[r²SCAN+rVV10] Bi2KNaRb4 in P-6m2: cell volume per atom = 45.3 A^3/atom